Calculated properties

At the r2SCAN meta-GGA level, Mg2Pt5In intermetallic [Pbam, #55] shows a mean Mg Bader volume of 5.1 Å3, a mean Pt Bader volume of 20.3 Å3 and a mean In Bader volume of 14.8 Å3. At the HSE06 hybrid DFT level, Ag9Si2O8(NO3) [P1, #1] shows a calculated energy band gap of 1.53 eV.